| compound | functional | remark | interband spacing to the next-higher band at the electron band edge [eV] | smallest splitting between the lowest and next conduction bands near the conduction band minimum [eV] |
|---|---|---|---|---|
| rock salt AgBr | r2SCAN+rVV10 | or more | 5.00 | 5.00 |